Q: What does DFT-r2SCAN give for MgZr4O9 [C2/m, #12]?
A: The energy separation ΔE to the next valence band is 0.13 eV.

Task: estimate the DFT-r2SCAN result for LiTiO(PO4) [P-1].
Answer: energy separation ΔE to the next valence band 0.06 eV